DFT results

r2SCAN gives HgIr2Se4 in P2/m, #10 a total magnetic moment per formula unit of 0.00 μB.
r2SCANh gives In2TiO5 in Pnma, #62 a magnetic moment of 0.00 μB per formula unit.